Calculated properties

Ba₃Bi₂Te₂S₄ (space group R3̄m)
functional: r²SCAN with spin–orbit coupling
remark: The undoped crystal's own electrons and holes change the coefficient by 10 μV/K or more up to 10¹⁸ per cm³ at 300 K, up to 10¹⁹ at 600 K and up to 10²⁰ at 900 K, and the second set's often at heavier doping and lower temperature too. Those values, of which some even have their sign reversed, hang on the gap, and on giving electrons and holes the same relaxation time. r2SCAN usually makes a gap too narrow. HSE06 gives these bands a gap of 0.33 eV
undoped Seebeck coefficient (a, 300 K): -193 μV/K
undoped Seebeck coefficient (a, 600 K): -145 μV/K
undoped Seebeck coefficient (a, 900 K): -126 μV/K

Heusler Rh₂MnSn
functional: PBEsol
current weighted mean free path at 300 K: 13 nm
currents spin polarisation towards the majority: 50 %

lonsdaleite germanium, uniaxial strain ε = -1% along [11̄00]
functional: r2SCAN
lowest optical phonon at the zone centre (negative if imaginary): 55.68 cm⁻¹

ZrNbMo (space group P3m1)
functional: WC
formation energy: 0.01 eV/atom

Au3Ga (space group I4/mcm)
functional: r2SCAN
volume: 17.2 Å³/atom

ScPd₄ZnInGa (space group Immm)
functional: optB88-vdW
density of states within about 0.4 eV of the Fermi level: 0.374 states/eV per atom

Cs₂LiVCl₆ (space group P3̄m1)
functional: r²SCAN+U+rVV10
mean Bader charge (Cs): 0.88 e
mean Bader charge (Li): 0.90 e
mean Bader charge (V): 1.77 e
mean Bader charge (Cl): -0.74 e

FeNi3 on 4H-SiC(0001)
functional: r²SCAN with HSE06 band edges
remark: this method failed its lab check
electron barrier: 1.70 eV
hole barrier: 1.44 eV

CaSnSb2O8 (space group C2/m)
functional: vdW-DF-cx
remark: doubtful: the gap is so narrow that the bands may be inverted
hole mass (harmonic mean over directions): 1.677 m_e

CuAg2C3N3SeS2 (space group Cm)
functional: SevenNet-0 (machine-learned potential)
volume: 22.1 Å³/atom

Zr₆CuIn (space group Pm3̄)
functional: r²SCAN+SOC
density of states within about 0.2 eV of the Fermi level: 0.875 states/eV per atom

ZnC2S2O6F6 (space group R-3)
functional: r²SCAN+rVV10
hole mass (in the ab plane): 2.0 m_e

CrWO₄ (space group Cmmm)
functional: r2SCAN
density: 7.92 g/cm³
energy above competing phases: 42 meV/atom
cohesive energy: 6.11 eV/atom

GaS (gallium monosulfide) (space group R3̄m), mobile holes (h⁺)
functional: r²SCAN with spin–orbit coupling
Seebeck coefficient at 300 K (doping 1e+18 per cm³): 491 μV/K
Seebeck coefficient at 300 K (doping 1e+19 per cm³): 295 μV/K
Seebeck coefficient at 300 K (doping 1e+20 per cm³): 118 μV/K
Seebeck coefficient at 300 K (doping 1e+21 per cm³): 26 μV/K

Ba₂PtZn (space group Amm2)
functional: r2SCAN
absorption of a small sphere in water (400 to 700 nm): 26 μm²/μm³
absorption of a small sphere in water (700 to 1350 nm): 8.0 μm²/μm³

Ag₃Br₂Cl (space group P3m1)
functional: r²SCAN+rVV10
electron density of states mass: 0.27 m_e
effective density of conduction states at 300 K: 3.4e+18 per cm³
distance to the next conduction band: 1.72 eV
hole mass: 1.4 m_e
hole density of states mass: 2.6 m_e
effective density of valence states at 300 K: 1.1e+20 per cm³

Y₃CrO₆ (space group R3̄)
functional: r²SCAN+U
isochoric specific heat at 298 K: 0.472 J/(g K)

CaPdIn (space group P31m), Au substituting for Pd (next to 3 Ca and 6 In), 1-in-9 replacement
functional: r2SCAN
lattice constant a: 7.546 Å
lattice constant c: 4.144 Å
mean distance from the doped site to its 9 nearest neighbours: 2.945 Å
change in volume per atom: 0.762 %

cobalt triphosphide skutterudite, C substituting for P
functional: HSE06
transition level above valence band (0/-1): 0.00 eV
transition level below conduction band (0/-1): 0.19 eV

NaIrCl4 (space group C2/m)
functional: r²SCAN+rVV10
energy above hull: 48 meV/atom
cohesive energy: 3.51 eV/atom
density: 4.47 g/cm³
formation energy with spin-orbit coupling: -1.189 eV/atom

83.7SnO₂·16.3Al₂O₃ glass
functional: r2SCAN
remark: a learned potential made the glass
static dielectric constant: 13.1

SrTe₂F₁₀ (space group C2/c)
functional: r²SCAN+rVV10
mean Bader charge (Sr): 1.79 e
mean Bader charge (Te): 2.80 e
mean Bader charge (F): -0.74 e

Y₈MgAg₂ (space group C2/m)
functional: r2SCAN
electrons per atom (filled shells, Y 4d): 2.1
band centre from the Fermi level (filled shells, Y 4d): -1.01 eV
electrons per atom (filled shells, Ag 4d): 9.7
band centre from the Fermi level (filled shells, Ag 4d): -5.20 eV

Li₃SbSe₄ (space group Pmn2₁)
functional: r²SCANh
electronic permittivity: 4.63
lowest optical vibration at Γ: 40 cm⁻¹
highest vibration at Γ, with the longitudinal shift: 381 cm⁻¹

Sc₄₀O₆₀ glass (at.%), interstitial Ag atom, mean value for the sites sampled
functional: HSE06
remark: this method failed its lab check; a learned potential made the glass
effective correlation energy U (charge +2): 0.03 eV
effective correlation energy U (charge +1): 3.29 eV
effective correlation energy U (charge 0): -0.45 eV

Ca4Bi2N (space group I4/mmm)
functional: r²SCAN+rVV10
width of hyperbolic range: 0.00 eV
mean interband ε2 from 800 to 2500 nm: 9.3

BaLa5Ag6 (space group Cmmm)
functional: r2SCAN
resistivity times mean free path along worst axis: 18.6 ×10⁻¹⁶ Ω m²

Ag₂In₂GeS₆ (space group Cc), (010) slab
functional: r2SCAN
surface energy: 0.50 J/m2

Fr2KGdF6 (space group P-1)
functional: r2SCAN
volume: 22.0 Å³/atom

2H delafossite copper aluminum dioxide
functional: r2SCAN
calculated smallest direct gap: 2.826 eV

Pt5Cu2Sn (space group Pbam)
functional: r2SCAN
reflectance (450 nm): 58 %
reflectance (550 nm): 65 %
reflectance (633 nm): 68 %
reflectance (650 nm): 68 %

WRu2 (space group P-1)
functional: PBEsol
bulk modulus: 318 GPa